Calculated properties

Calculations on WMoIrRh in Pmmm with rev-vdW-DF2 yield a conventional cell volume of 58.87 Å³ and a number of formula units Z of 1. With PET-OMat-S (machine-learned potential), we obtain for Ag₅Pd₃ in No. 38 a conventional cell volume of 268.1 Å³ and a number of formula units Z of 2. Calculations on HgF2 in Fm-3m with r2SCAN meta-GGA yield a conventional cell volume of 172.1 Å³, a number of formula units Z of 4 and a volume per atom of 14.34 Å³. With MACE-MPA-0 (machine-learned potential), we obtain for PtCuTi in F-43m a conventional cell volume of 195.8 Å³ and a number of atoms in the cell of 12. With vdW-DF3-opt2, we obtain for NaGaGeS₄ in No. 82 a conventional cell volume (Z = 2) of 332.4 Å³. With MACE-MPA-0 (machine-learned potential), we obtain for InGa₃Al₂P₆ in No. 156 a conventional cell volume (Z = 1) of 261.2 Å³ and a volume per atom of 21.77 Å³. With SevenNet-0 (machine-learned potential), we obtain for KYF₄ (potassium yttrium tetrafluoride) in No. 166 a conventional cell volume (hexagonal axes, 18 atoms) of 296.3 Å³. With DFT (PBE), we obtain for Cr3Te4 in C2/m a conventional cell volume of 346.5 Å³, a number of formula units Z of 2 and a volume per atom of 24.75 Å³. With DFT (PBEsol), we obtain for Ca2CoCuO4 in Cmmm a conventional cell volume of 186.5 Å³ and a number of formula units Z of 2. Calculations on Ba₂AuN in No. 160 with DFT (PBEsol) yield a conventional cell volume (hexagonal axes, 12 atoms) of 323.9 Å³. Calculations on KBaAlO₃ in No. 9 with r2SCAN meta-GGA yield a conventional cell volume (Z = 4) of 372.7 Å³. With r2SCAN meta-GGA, we obtain for MgAu₉ in No. 10 a conventional cell volume of 175.4 Å³ and a number of atoms in the cell of 10.